Compound & Symmetry & Case & Functional & Volume [Å³ per atom] \\
\hline
Ba$_3$Ca$_3$SeS$_5$ & No. 8 & - & DFT (PBEsol) & 27.3 \\
Hf$_3$InC & No. 63 & - & r2SCAN meta-GGA & 18.3 \\
Sn5Si4C3 & Pm & - & r2SCAN meta-GGA & 20.3 \\
Mg2Zn2S3Se & P3m1 & - & HSE06 hybrid DFT & 22.2 \\
YHf2Ir2 & Fmmm & - & HSE06 hybrid DFT & 21.7 \\
Nb$_3$V$_3$Ru$_2$ & No. 12 & 2/2 superlattice & DFT (PBEsol) & 14.7 \\
Ca$_8$Mg$_2$Sn & No. 71 & - & r2SCAN meta-GGA & 35.8 \\
Y$_3$InTe$_6$ & No. 36 & - & r2SCAN+rVV10 & 33.0 \\
Ba$_2$PdGe & No. 160 & - & r2SCAN+rVV10 & 38.5 \\
CaFeAmO$_4$ & No. 36 & - & r2SCAN+U & 12.8 \\
Cd$_2$(SeO$_4$)(OH)$_2$ & No. 15 & - & r2SCAN meta-GGA & 12.5 \\
K$_2$SrPb$_2$Se$_4$ & No. 12 & - & DFT (PBEsol) & 32.1 \\
Y4Ir3Ag & P4/mmm & - & r2SCAN meta-GGA & 20.7 \\
Rb$_2$Np(PO$_4$)$_2$ & No. 147 & - & r2SCAN+U & 18.2 \\
Cu$_2$NiF$_8$ & No. 5 & - & r2SCAN+U & 12.6 \\
Cs4BaSr3Sb3AsO12 & P3 & - & r2SCAN meta-GGA & 22.3 \\